Calculated properties

When the Be2CuGaSe4(110) surface (I-42m, tetragonal) (outermost layer CuGaSe2, subsurface Be2Se2, from the bulk band edges) is calculated with r²SCAN, the surface ionization energy is 5.26 eV.
We ran HSE06 on the tetragonal yttrium oxyfluoride(100) surface (outermost layer YOF, subsurface YOF, from the bulk band edges) and found that its surface ionization energy is 6.24 eV.
When the In2(C2O4)(SeO3)2·4H2O(001) surface (P-1, triclinic) (outermost layer O, subsurface O and H, from the bulk band edges) is calculated with HSE06, the surface ionization energy is 7.63 eV.
We ran HSE06 on the (10-11) surface of LiSr3RuO6 (R-3c) (ending in half a plane of LiSr over O, from the bulk band edges) and found that its surface ionization energy is 5.28 eV.
When the calcium magnesium metasilicate(010) surface (C2/c, monoclinic) (outermost layer Mg, subsurface 2 O, from the bulk band edges) is calculated with r²SCAN, the surface ionization energy is 7.83 eV.
We ran r²SCAN on the AsO8Sc2V(101) surface (I-4m2, tetragonal) (outermost layer Sc, subsurface 2 O, O and VO, from the bulk band edges) and found that its surface ionization energy is 6.79 eV.
We ran r²SCAN on the ordered Ga0.5Al1.5O3(100) surface (P-1, triclinic) (outermost layer 2 O, subsurface 2 Al, from the bulk band edges) and found that its surface ionization energy is 8.36 eV.
When the aluminum chloride(001) surface (C2/m, monoclinic) (outermost layer 3 Cl, subsurface 2 Al, from the bulk band edges) is calculated with HSE06, the surface ionization energy is 8.67 eV.
When the BO2SeY(110) surface (Cmc2_1, orthorhombic) (outermost layer Se, subsurface Y, from the bulk band edges) is calculated with HSE06, the surface ionization energy is 5.84 eV.
We ran HSE06 on the BaCu2Ge2O7(100) surface (Pnma, orthorhombic) (outermost layer O, subsurface BaGe2, 2 O and 4 O, from the bulk band edges) and found that its surface ionization energy is 6.30 eV.
When the BIN2Sr2(210) surface (P2_1/m, monoclinic) (outermost layer 2 N, subsurface SrN2, from the bulk band edges) is calculated with r²SCAN, the surface ionization energy is 4.46 eV.
We ran r²SCAN on a two-dimensional (2D) nanosheet of ordered W0.4Mo0.6Se2 and found that its ionization energy is 5.47 eV.
When the cubic barium zirconate(100) surface (outermost layer BaO, subsurface ZrO2, from the bulk band edges) is calculated with r²SCAN, the surface ionization energy is 3.98 eV.
We ran HSE06 on the HfO4V(001) surface (C2/m, monoclinic) (outermost layer O, subsurface O and HfV, from the bulk band edges) and found that its surface ionization energy is 7.59 eV.
When the (010) surface of Cs4CuAlTe4 (I222) is calculated with r²SCAN, the surface ionization energy is 2.86 eV.
When the ordered Hg0.5Zn0.5Se(110) surface (Pna2_1, orthorhombic) (outermost layer Se, subsurface Zn, from the bulk band edges) is calculated with HSE06, the surface ionization energy is 5.96 eV.
We ran HSE06 on the (101) surface of ZrP2S7 (Fddd) (ending in S over S, from the bulk band edges) and found that its surface ionization energy is 6.81 eV.
We ran r²SCAN on the (001) surface of Ba2Pd(AsO4)2 (C2/m) and found that its surface ionization energy is 5.52 eV.
We ran r2SCAN+D4 on a two-dimensional (2D) nanosheet of Bi5SbSe3Te6 (Cm, monoclinic) (1 layer) (remark: doubtful) and found that its surface ionization energy is 5.64 eV.
We ran HSE06 on the (11-20) surface of BaAg2MgV2O8 (P-3) (ending in half a plane of O over half a plane of O and O, from the bulk band edges) and found that its surface ionization energy is 7.20 eV.
When the Pb3SSe2(010) surface (P2_1/m, monoclinic) (6.4 Å film) is calculated with TPSS, the surface ionization energy is 4.57 eV.
We ran r²SCAN on the silver selenide(100) surface (I4_132, cubic) and found that its surface ionization energy is 5.55 eV.
We ran r2SCAN+rVV10 on the (110) surface of Hg4Se3S (Pmn21) and found that its surface ionization energy is 5.49 eV.
We ran r²SCAN on the (0001) surface of Mg3B14C6N8 (P-3) and found that its surface ionization energy is 5.67 eV.
When the (011) surface of LaCuTeS (P21/c) (ending in Cu over Te, from the bulk band edges) is calculated with HSE06, the surface ionization energy is 4.72 eV.
When the (110) surface of NiRhBO5 (Cc) (ending in Ni over O, from the bulk band edges) is calculated with r²SCAN, the surface ionization energy is 6.82 eV.
We ran r²SCAN on the (110) surface of Ba2AgScO4 (P4/mmm) and found that its surface ionization energy is 4.91 eV.
When the ordered In0.5Ga0.5N(010) surface (Pmc2_1, orthorhombic) (outermost layer InN, subsurface Ga, from the bulk band edges) is calculated with r²SCAN, the surface ionization energy is 5.29 eV.
We ran r²SCAN on the Al3C3Sc(10-12) surface (P6_3/mmc, hexagonal) (outermost layer half a layer of C, subsurface Al, from the bulk band edges) and found that its surface ionization energy is 4.31 eV.
We ran r²SCAN on the N4P2Zn(10-11) surface (R-3, rhombohedral) (outermost layer ZnN3, subsurface PN, from the bulk band edges) and found that its surface ionization energy is 7.08 eV.
We ran HSE06 on the (010) surface of HgGeSe (Pmn21) (ending in Hg over Ge, from the bulk band edges) and found that its surface ionization energy is 4.64 eV.
When the alpha-cesium chloride(211) surface (outermost layer CsCl, subsurface CsCl, from the bulk band edges) is calculated with r2SCAN+rVV10, the surface ionization energy is 6.06 eV. As measured, CsCl (Pm-3m) has a surface ionisation energy of 7.71 eV (photoelectric threshold).